We ran r²SCAN on MoMnF$_{5}$ [C2/c, No. 15] and found that its volume is 14.3 Å³ per atom.
We ran PET-OMAD-S (machine-learned potential) on HfIr3 [Pm-3m] and found that its lowest optical phonon at the zone centre (negative if imaginary) is 131.0 cm⁻¹.
We ran r²SCAN+U on K$_{3}$V$_{3}$O$_{8}$ [P$\bar{3}$m1, No. 164] and found that its electrons per atom (filled shells, K 3p) is 6.0, its band centre from the valence band top (filled shells, K 3p) is -12.89 eV, its electrons per atom (filled shells, V 3d) is 3.0, its band centre from the valence band top (filled shells, V 3d) is -4.02 eV, its electrons per atom (filled shells, O 2p) is 4.9 and its band centre from the valence band top (filled shells, O 2p) is -3.59 eV.
We ran r²SCAN on a (130) slab of LiMg$_{3}$Ga$_{3}$ [Cmcm, No. 63] and found that its surface energy is 0.70 J/m².
We ran r²SCAN on ZnRhF$_{7}$ [Imma, No. 74] and found that its distance to the next valence band of its spin is 0.00 eV.
We ran r²SCAN on Ti$_{2}$Ni$_{3}$Zn$_{2}$ [R$\bar{3}$m, No. 166] and found that its resistivity times mean free path along worst axis is 21.6 ×10⁻¹⁶ Ω m² and its spin polarisation of current is 1 %.
When Ge incorporated on the As sublattice (GeAs) in chalcopyrite CdSiAs$_{2}$ [I$\bar{4}$2d, No. 122] (1 out of 16) is calculated with PET-OMat-S (machine-learned potential), the substitution energy is 0.77 eV.
When WMnPt$_{4}$ [P4/mmm, No. 123] is calculated with r²SCAN, the formation energy is -0.43 eV per atom.
We ran HSE06 with spin–orbit coupling on the Hg$_{x}$Mg$_{1-x}$Te (x = 0.0625)/cadmium telluride interface (substrate: CdTe(001)) and found that its electron barrier from the first layer into the second is -0.865 eV, its hole barrier from the first layer into the second is -0.551 eV, its calculated first layer's gap is 2.68 eV and its calculated second layer's gap is 1.27 eV.
We ran r²SCAN with spin–orbit coupling on PaOTeI [R3m, No. 160] and found that its r2SCAN gap with the coupling is 0.22 eV.
We ran r²SCAN on LaAu2Al [Pnma] and found that its absorption of a small sphere in water (400 to 700 nm) is 20 μm²/μm³ and its absorption of a small sphere in water (700 to 1350 nm) is 4.4 μm²/μm³.
We ran PET-MAD-S 1.6 (machine-learned potential) on BaIr2As2 [I4/mmm] and found that its bulk modulus is 87 GPa.
We ran r²SCAN on Sc2NiAl8 [P4/mmm] and found that its plasma frequency is 4.83 eV, its rms Fermi velocity is 7.21 ×10⁵ m/s, its resistivity times mean free path is 15.9 ×10⁻¹⁶ Ω m², its lowest plasma frequency is 3.03 eV, its highest plasma frequency is 5.52 eV and its resistivity times mean free path along best axis is 12.6 ×10⁻¹⁶ Ω m².
When ScMnGe [P4/nmm, No. 129] is calculated with r²SCAN, the volume is 17.4 Å³ per atom.
When CrZrSnO6 [P42nm] is calculated with r²SCAN+U, the rms displacement at 298 K (Cr, c) is 0.052 Å, the rms displacement at 298 K (Cr, perpendicular to c) is 0.061 Å, the rms displacement at 298 K (Zr, c) is 0.058 Å, the rms displacement at 298 K (Zr, perpendicular to c) is 0.074 Å, the rms displacement at 298 K (Sn, c) is 0.052 Å and the rms displacement at 298 K (Sn, perpendicular to c) is 0.061 Å.
We ran GGA-PBEsol on CuFeSb [P4/nmm] and found that its lowest optical phonon at the zone centre (negative if imaginary) is 90.77 cm⁻¹.
When KRbNa2ZrTe4 [P2] is calculated with SevenNet-l3i5 (machine-learned potential), the lowest optical phonon at the zone centre (negative if imaginary) is 21.01 cm⁻¹.
When Sr$_{2}$NiBiN [P4/mmm, No. 123] is calculated with r²SCAN, the nearest neighbours (Ni–N) is 1.78 Å, the nearest neighbours (Sr–N) is 2.88 Å and the nearest neighbours (Sr–Bi) is 3.38 Å.
When Ca$_{8}$RuIn$_{2}$ [C2/m, No. 12] is calculated with r²SCAN, the volume is 31.2 Å³ per atom.
We ran SevenNet-l3i5 (machine-learned potential) on a sheet of TiS2 and found that its lowest optical phonon at the zone centre (negative if imaginary) is 150.9 cm⁻¹.
When the (11-2) surface of CuP2 [P21/c] is calculated with r²SCAN, the surface energy is 0.76 J/m².
When Ta on Ge's site in Zn2SnGeN4 [Pmn21] is calculated with a hydrogen-like model (on r²SCAN's band mass) (remark: a hydrogen-like estimate), the defect's donor level by HSE06, below the conduction-band bottom is 0.02 eV and the defect's deepest level by HSE06, from the nearer band edge is 0.02 eV.
When the (100) surface of ruarsite (RuAsS) [P21/c] is calculated with r²SCAN, the surface energy is 1.27 J/m².
We ran HSE12s+SOC on CaAgZnAl$_{2}$ [Imm2, No. 44] (lattice parameters set to SrAgZnAl$_{2}$ values) and found that its density of states within about 0.2 eV of the Fermi level is 0.372 states/eV per atom.
When MoPdPt [Pnma, No. 62] is calculated with r²SCAN, the interband ε2 (0.5 eV) is 47, the interband ε2 (0.75 eV) is 51, the interband ε2 (1 eV) is 57, the interband ε2 (1.25 eV) is 42, the interband ε2 (1.5 eV) is 34 and the interband ε2 (2 eV) is 35.
We ran r²SCAN on Ge$_{3}$Si [P$\bar{4}$m2, No. 115] (T/K = 600) and found that its lattice thermal conductivity (a) is 27 W/(m K), its lattice thermal conductivity (b) is 27 W/(m K) and its lattice thermal conductivity (c) is 23 W/(m K).
When RbNiCrCl$_{6}$ [P312, No. 149] is calculated with HSE, the calculated band gap is 3.99 eV.
We ran r²SCAN on FeCoYB glass (atomic ratio Fe:Co:Y:B = 55:20:5:20) (remark: a learned potential made the glass) and found that its harmonic heat capacity (500 K) is 0.477 J/(g K) and its harmonic heat capacity (600 K) is 0.485 J/(g K).
When InSn2Sb3 [I4/mmm] is calculated with r²SCAN+rVV10, the permittivity at 633 nm (ε1) is -29 and the permittivity at 633 nm (ε2) is 29.
When RbNaCaCl$_{4}$ [Imma, No. 74] is calculated with r²SCAN+rVV10 shifted to the HSE06 gap, the refractive index at 589 nm (along a) is 1.58, the refractive index at 589 nm (along b) is 1.57 and the refractive index at 589 nm (along c) is 1.59.
We ran r²SCAN with HSE06 band edges on a H interstitial (H$_{\mathrm{i}}$) in La$_{2}$O$_{2}$Te [I4/mmm, No. 139] (at the chemical potential limit most favorable to the defect) and found that its formation energy with Fermi level at valence band top (charge +1) is 0.84 eV and its formation energy with Fermi level at valence band top (charge -1) is 2.94 eV.
We ran r²SCAN on Y$_{2}$Mg$_{3}$Pd$_{2}$ [C2/m, No. 12] and found that its mean Bader basin volume (Y) is 18.5 Å³, its mean Bader basin volume (Mg) is 10.7 Å³ and its mean Bader basin volume (Pd) is 40.9 Å³.